First-principles data

With MACE-MPA-0 (machine-learned potential), we obtain for LiInPb2O6 in P-31m a volume of the conventional unit cell (10 atoms) of 135.2 Å³ and a volume per atom of 13.52 Å³. With hybrid DFT (HSE06), we obtain for TlGa3Al2Sb6 in P3m1 a volume of the conventional unit cell of 363.4 Å³ and a number of formula units Z of 1. Calculations on B2PN in P-4m2 with DFT-LDA yield a volume of the conventional unit cell of 33.72 Å³ and a number of formula units Z of 1. Calculations on Ca5Pd2Sb in I4/mcm with DFT (r2SCAN) yield a volume of the conventional unit cell (Z = 4) of 892.5 Å³ and a volume per atom of 27.89 Å³. Calculations on Fe3C in R-3c with DFT (PBEsol) yield a volume of the conventional unit cell (hexagonal axes) of 230.6 Å³ and a number of formula units Z of 6. Calculations on Al2TaSbO8 in P2 with PET-OMAD-S (machine-learned potential) yield a volume of the conventional unit cell of 120.7 Å³, a number of atoms in the cell of 12 and a volume per atom of 10.06 Å³. With HISS, we obtain for ordered Zn0.2Hg0.8Se0.8Te0.2 in I-4m2 a volume of the conventional unit cell (20 atoms) of 571.8 Å³ and a volume per atom of 28.59 Å³. With DFT (r2SCAN), we obtain for Na2BeSi2O6 in I-42m a volume of the conventional unit cell (44 atoms) of 681.6 Å³ and a volume per atom of 15.49 Å³. With DFT (r2SCAN), we obtain for Li2AgF6 in P4_2/mnm a volume of the conventional unit cell (18 atoms) of 201.4 Å³. With DFT (PBE), we obtain for NiAs-type VP a volume of the conventional unit cell (4 atoms) of 53.48 Å³ and a volume per atom of 13.37 Å³. Calculations on YbPdSn2 in Cmcm with DFT (r2SCAN) yield a volume of the conventional unit cell (Z = 4) of 362.1 Å³. With hybrid DFT (HSE06), we obtain for Ba4SbTe2Cl in I4/mmm a volume of the conventional unit cell of 677.7 Å³ and a number of formula units Z of 2. With DFT (r2SCAN), we obtain for CuPt-ordered InGaP2 in R3m a volume of the conventional unit cell (hexagonal axes) of 275.8 Å³ and a number of formula units Z of 3. With SevenNet-l3i5 (machine-learned potential), we obtain for K2AuF4 in C2/m a volume of the conventional unit cell of 259.5 Å³, a number of formula units Z of 2 and a volume per atom of 18.53 Å³. Calculations on Li2GeS3 in Imm2 with hybrid DFT (HSE06) yield a volume of the conventional unit cell (Z = 2) of 241.7 Å³. With DFT (PBE), we obtain for WNbCN in Pm a volume of the conventional unit cell of 93.36 Å³ and a number of atoms in the cell of 8. Calculations on Sn4SSe3 in Pmmm with SevenNet-0 (machine-learned potential) yield a volume of the conventional unit cell of 216.8 Å³ and a number of formula units Z of 1. With r2SCAN+rVV10, we obtain for MgF2 in I4_1/amd a volume of the conventional unit cell (12 atoms) of 142.0 Å³. With SevenNet-0 (machine-learned potential), we obtain for θ-Ni2Si in P63/mmc a volume of the conventional unit cell (6 atoms) of 65.63 Å³. Calculations on Na2ZrF6 in Immm with DFT (r2SCAN) yield a volume of the conventional unit cell of 223.0 Å³ and a number of formula units Z of 2. With DFT-LDA, we obtain for RbCd4P2As in P4/mmm a volume of the conventional unit cell (Z = 1) of 194.5 Å³. With DFT (PBEsol), we obtain for Mg2TaPt3 in P4/mmm a volume of the conventional unit cell (6 atoms) of 93.45 Å³. Calculations on Cs4PdP2S8 in P-1 with r2SCAN+rVV10 yield a volume of the conventional unit cell (Z = 1) of 448.9 Å³. Calculations on In2GaAlO6 in Cm with optB88-vdW yield a volume of the conventional unit cell of 243.9 Å³, a number of atoms in the cell of 20 and a volume per atom of 12.19 Å³.